First-principles data

1. Gd3GaO (Pm-3m), -2.4% uniaxial strain along [001]: HSE06 (remark: not the ground state) calculated VBM–CBM gap 0.00 eV